{"compound": "tetragonal Ga2AlP3", "space_group": "I-4m2, #119", "method": "GFN1-xTB (tight binding)", "cell volume (Z = 2) [Å³]": 265.4}